compound & space group & system & theory & remark & formation energy with the Fermi level at midgap [eV] \\
\hline
cubic ordered Mg$_{0.75}$Hg$_{0.25}$Se & P$\bar{4}$3m & vacancy on the Se sublattice (VSe), at the chemical potential limit most favorable to the defect & r2SCAN+rVV10 with HSE06 band edges & further charges may be stable & 2.34 \\